AgYSe2 in Cm, no. 8; r2SCAN shifted to the HSE06 gap; n_∞: 2.75; optical dielectric constant: 7.57; refractive index at 589 nm: 3.06; long-wavelength birefringence: 0.144; birefringence at 589 nm: 0.193; lowest photon energy with direct absorption coefficient α_dir ≥ 1 μm⁻¹: 2.51 eV
CIF3 in Cmce, no. 64; r2SCAN+rVV10 shifted to the HSE06 gap; n_∞: 1.66; optical dielectric constant: 2.77; refractive index at 589 nm: 1.70; long-wavelength birefringence: 0.189; birefringence at 589 nm: 0.213; Abbe number: 28